Measured properties

Experiment gives I (mean over temperature range, 282 to 371 K) a heat capacity of 3.51 k_B per atom.
Experiment gives I (mean over 0-100 C, 273 to 373 K) a heat capacity of 3.33 k_B per atom.